Computed values

r²SCAN run on FeCaSrRaO6 in F-43m, no. 216 finished: unit-cell parameter a = 8.202 angstrom, crystal density = 6.086 g/cc, mean nearest-neighbor separation = 2.096 angstrom
r²SCAN run on Zr4C2TeSe in P-6m2, no. 187 finished: unit-cell parameter a = 3.521 angstrom, unit cell dimension c = 12.93 angstrom, crystal density = 7.120 g/cc, mean nearest-neighbor separation = 2.486 angstrom
rVV10 run on FeOBr in P2/c finished: unit-cell parameter a = 3.519 angstrom, b-axis lattice constant = 8.297 angstrom, unit cell dimension c = 5.050 angstrom, crystal density = 4.684 g/cc, mean nearest-neighbor separation = 2.128 angstrom, lattice angle β of the conventional cell = 133.1 deg
r²SCAN run on PtNb2Si2 in P4/mbm, no. 127 finished: unit-cell parameter a = 6.355 angstrom, unit cell dimension c = 3.742 angstrom
GGA-PBEsol run on GaPdPr in Pnma, no. 62 finished: unit-cell parameter a = 6.884 angstrom, b-axis lattice constant = 4.472 angstrom, unit cell dimension c = 7.711 angstrom, crystal density = 8.870 g/cc, mean nearest-neighbor separation = 2.716 angstrom, shortest nearest-neighbor distance = 2.629 angstrom
HSE run on Sc2AlNbO7 in Cm finished: unit-cell parameter a = 6.354 angstrom, b-axis lattice constant = 8.888 angstrom, unit cell dimension c = 5.156 angstrom, crystal density = 3.734 g/cc, mean nearest-neighbor separation = 1.856 angstrom, lattice angle β of the conventional cell = 100.6 deg
r²SCAN run on RhSr2CdO5 in Immm, no. 71 finished: unit-cell parameter a = 3.711 angstrom, b-axis lattice constant = 5.924 angstrom, unit cell dimension c = 11.63 angstrom, crystal density = 6.112 g/cc, mean nearest-neighbor separation = 2.163 angstrom
r²SCAN run on Al2GaP3 in I-4m2, no. 119 finished: unit-cell parameter a = 3.866 angstrom, unit cell dimension c = 16.38 angstrom, crystal density = 2.938 g/cc, mean nearest-neighbor separation = 2.366 angstrom, minimum first-shell distance around Ga = 2.367 angstrom, longest Ga bond length in the first coordination shell = 2.367 angstrom